DFT results

* BeGe3O7 (space group Cmcm): r2SCAN meta-GGA density 5.24 g/cm³, energy above competing phases 182 meV/atom, cohesive energy 5.06 eV/atom
* Mg2AgAlS4 (space group I-42m), (100) surface, 8.5 Å film: HSE06 hybrid DFT computed smallest direct gap 2.618 eV